Crystal  Symmetry  System  experiment  Method  Remark  Result
Sn2Mg6Si  Immm  -  -  r2SCAN  -  mean atomic volume 24 Å³/atom
AlBNP  Pmm2  -1% (010) biaxial strain  -  CHGNet 0.3.0 (machine-learned potential)  doubtful: it relaxed to a cell whose proportions differ from the given one's by over 8%  mean atomic volume 12 Å³/atom
Sc5O7  C2/m  -  -  r2SCAN  -  e-ph-limited resistivity at room temperature, minimised over current direction 27.27 micro-ohm cm
TlKCsCl3  P21/m  -  -  HSE06  -  calculated direct gap Eg^dir 4.30 eV; calculated E_gap with SO coupling 4.11 eV; calculated spin-orbit-corrected direct band-gap energy 4.14 eV
CsSbF6  R-3m  -  -  r2SCAN  -  E_hull 0.0 meV atom⁻¹; cohesive energy per atom 3.86 eV per atom; crystal density 4.05 g/cm^3; formation energy per atom including spin-orbit coupling -2.792 eV per atom
Re(0001)/orthorhombic perovskite-structured LaInO3(100)  -  -  -  r2SCAN+rVV10  this method failed a lab check: a work of adhesion's change between two substrates  work of interfacial separation per unit area 2.18 J/m2; adhesion energy Wad (capped at twice the metal's surface energy) 2.18 J/m2; contact angle θ 109 deg
beta-CsBiS2  P21/c  (100) surface  -  r2SCAN  -  surface energy σ 0.2 J/m2
rutile PtO2  P42/mnm  -  -  r2SCAN  -  mean imaginary part of the interband dielectric function from 800 to 2500 nm 1.5
Ag2Pd5Sc  I4/mmm  -  -  r2SCAN  -  hyperbolic window width 0.00 eV; mean imaginary part of the interband dielectric function from 800 to 2500 nm 39
Zn2Rh5Hf  I4/mmm  -  -  r2SCAN  -  shear modulus of elasticity 97.7 GPa; Young modulus 255 GPa; Poisson coefficient 0.30; crystal density 12 g/cm^3; bulk modulus 215 GPa; A^U 0.94
Sr2IrGa  R3m  -  -  HSE06  -  calculated energy band gap 0.0 eV
Pd4Zn3In  R-3m  -  -  r2SCAN  -  nearest-neighbour Pd–Zn distance 2.58 Å; nearest-neighbour Pd–In distance 2.72 Å
CoFe2Mn2  R-3m  (10-11) facet, d_slab = 6.3 Å  -  r2SCAN  -  net magnetic moment μ 3.0 μB per atom
tetragonal VNi3(101) on an orthorhombic CuSbS2(001) substrate  -  -  -  r2SCAN+rVV10 with HSE06 band edges  this method failed a lab check: a barrier's change between two metals on one substrate  ΦBn 0.38 eV; ΦBp 1.26 eV
amorphous Ge–Sb–Te–Se (37 at.% Ge, 14 at.% Sb, 39 at.% Te and 10 at.% Se)  -  -  -  r2SCAN+rVV10  a learned potential made the glass; this method failed its lab check; its conductivities tend to be low  Allen–Feldman thermal conductivity κAF at T = 600 K 0.178 W/m·K
DyRbO2  R-3m  point defect Zr_Dy, growth conditions most conducive to defect formation  -  r2SCAN with HSE06 band edges  further charges may be stable  E_form (EF at midgap) -0.79 eV
sapphire (Al2O3)  -  F_O–V_Al pair  -  r2SCAN  the host may rearrange around F_O–v_Al(+1); v_Al can rearrange into a lower defect  binding energy (F_O^+1 + V_Al^0 ⇌ (F_O–V_Al)^+1, energy released on pairing) 1.07 eV
InCo8Mg3B8  P-1  -  -  r2SCAN  -  shear modulus of elasticity 68 GPa; Young modulus 175 GPa
chalcopyrite GaCuTe2  -  point defect Te_Ga, growth conditions most conducive to defect formation  -  r2SCAN+rVV10 with HSE06 band edges  -  E_form (EF at midgap) 1.61 eV
SiO2(100) (P41212) deposited on monoclinic TiS3(001)  -  -  -  r2SCAN+rVV10  -  minimum interfacial distance 2.26 Å
CuLi3Cl4  R3m  -  -  PBEsol  without LO-TO splitting  highest-frequency Γ mode without LO–TO splitting 416 cm^-1
Sc3Hf2TaPt6  Cmmm  -  -  r2SCAN  -  electronic density of states near the Fermi level (within about 0.4 eV) 0.755 states/eV per atom
Ba5I2O12  Pnma  -  Ba5I2O12 (phase not stated): formation enthalpy = -944.7 kcal/mol (298 K)  r2SCAN  -  E_hull 0.0 meV atom⁻¹; cohesive energy per atom 4.53 eV per atom; crystal density 6.04 g/cm^3; formation energy per atom including spin-orbit coupling -2.061 eV per atom
Ta2O3Cl3  P4/mmm  -  -  HSE06  -  calculated direct gap Eg^dir 1.85 eV; crystal density 3.55 g/cm^3; decomposition energy (negative if stable) 4 meV atom⁻¹